DFT results

According to dielectric-dependent PBE0, InGaP2 with an amorphous Hf0.7Ga0.3O1.85 overlayer (remark: a learned potential made the glass; this method failed its lab check) has a computed insulator band gap of 5.968 eV.
According to dielectric-dependent PBE0, 4H-SiC with an amorphous Zn0.8Ba0.2O overlayer (remark: a learned potential made the glass) has a computed insulator band gap of 3.582 eV.
At the dielectric-dependent PBE0 level, gallium nitride with an amorphous Al0.6Er0.4O1.5 overlayer (remark: a learned potential made the glass; 4f levels left out) shows a computed insulator band gap of 6.543 eV.
At the dielectric-dependent PBE0 level, monolayer molybdenum disulfide with an amorphous AlO0.6N0.6 overlayer (remark: a learned potential made the glass; this method failed its lab check) shows a computed insulator band gap of 4.697 eV.
At the dielectric-dependent PBE0 level, amorphous Zr0.6Ti0.4O2 on GaN (remark: a learned potential made the glass) shows a computed insulator band gap of 4.99 eV.
At the dielectric-dependent PBE0 level, 4H-SiC with an amorphous Pr0.5Zr0.5O1.07N0.46 overlayer (remark: a learned potential made the glass; 4f levels left out) shows a computed insulator band gap of 3.71 eV.
According to dielectric-dependent PBE0, germanium with an amorphous Zn0.7Be0.3O0.61N0.26 overlayer (remark: a learned potential made the glass; this method failed its lab check) has a computed insulator band gap of 2.853 eV.
According to dielectric-dependent PBE0, 4H-SiC with an amorphous titanium dioxide overlayer (remark: a learned potential made the glass) has a computed insulator band gap of 4.660 eV.
At the dielectric-dependent PBE0 level, monolayer molybdenum ditelluride with an amorphous Si0.7Al0.3O1.85 overlayer (remark: a learned potential made the glass; this method failed its lab check) shows a computed insulator band gap of 8.938 eV.
At the dielectric-dependent PBE0 level, gallium nitride with an amorphous La0.9Mg0.1O1.45 overlayer (remark: a learned potential made the glass) shows a computed insulator band gap of 5.163 eV.
At the dielectric-dependent PBE0 level, 4H-SiC with an amorphous Mg0.9Al0.1O1.05 overlayer (remark: a learned potential made the glass) shows a computed insulator band gap of 5.723 eV.
According to dielectric-dependent PBE0, gallium nitride with an amorphous Ca0.8Ta0.2O1.3 overlayer (remark: a learned potential made the glass) has a computed insulator band gap of 5.489 eV.
According to dielectric-dependent PBE0, 4H-SiC with an amorphous NbO1.82N0.45 overlayer (remark: a learned potential made the glass) has a computed insulator band gap of 3.742 eV.
According to dielectric-dependent PBE0, amorphous Be0.5Hf0.5O0.91N0.39 on monolayer MoS2 (remark: a learned potential made the glass; this method failed its lab check) has a computed insulator band gap of 4.783 eV.
According to dielectric-dependent PBE0, indium arsenide with an amorphous silicon nitride overlayer (remark: a learned potential made the glass; this method failed its lab check) has a computed insulator band gap of 4.655 eV.
At the dielectric-dependent PBE0 level, gallium nitride with an amorphous Hf0.7Sc0.3O1.85 overlayer (remark: a learned potential made the glass) shows a computed insulator band gap of 6.205 eV.
According to dielectric-dependent PBE0, gallium nitride with an amorphous MgO0.73N0.18 overlayer (remark: a learned potential made the glass) has a computed insulator band gap of 3.819 eV.
According to dielectric-dependent PBE0, 3C-SiC with an amorphous Si0.7Zn0.3O1.7 overlayer (remark: a learned potential made the glass; this method failed its lab check) has a computed insulator band gap of 7.600 eV.